- D023 MgAg3: r2SCAN meta-GGA shear modulus 32 GPa, Young's modulus 86 GPa
- L12 Ni3Ge [Pm-3m, #221]: r²SCAN+rVV10 shear modulus 103 GPa, Young's modulus 267 GPa
- murdochite-type PbCu6O8: r²SCAN+U shear modulus 42 GPa, Young's modulus 116 GPa
- BaMgRhGa2 [P4/mmm, #123]: r2SCAN meta-GGA shear modulus 38.4 GPa, Young's modulus 96.3 GPa, Poisson ratio 0.26, density 5.70 g/cm³, hydrostatic bulk modulus 65.2 GPa, universal anisotropy index 1.8